Within HSE06, TlVHCl6 (#1) is found to have a max abs(m) in V atomic spheres of 0.92 Bohr magnetons.